We ran DFT (r2SCAN) on ZrTi2VC4 (C2/m) (-2.4% biaxial strain in the (001) plane) and found that its energy relative to the unstrained cell is 23.26 meV/atom and its mean in-plane stress, positive in tension is -15.02 GPa.
When tetragonal SrC2 (I4/mmm) (+2.4% biaxial strain in the (110) plane) is calculated with SevenNet-l3i5 (machine-learned potential), the energy relative to the unstrained cell is 8.540 meV/atom and the mean in-plane stress, positive in tension is 2.767 GPa.
We ran r²SCAN+SOC on LiScAlBiO6 (R3) (under uniaxial strain of -3% in the [1-100] direction) and found that its energy relative to the unstrained cell is 6.242 meV/atom and its uniaxial stress, positive in tension is -6.135 GPa.
When titanium dioxide(B) (C2/m) (under uniaxial strain of +0.5% in the [010] direction) is calculated with Buckingham (force field), the energy relative to the unstrained cell is 0.280 meV/atom and the uniaxial stress, positive in tension is 1.469 GPa.